r2SCAN meta-GGA predicts that bismuth thorium protactinium oxide (Bi3Th4PaO15) (R3m) has a cell volume per atom of 15.1 Å3/atom.